Calculations on antifluorite magnesium silicide with a model fitted to full electron-phonon transport (PBEsol, on bands fitted to HSE06's) yield an optimized power factor S²σ for electron doping (directional mean, model calibrated on full matrix elements) of 27 μW/(cm K²).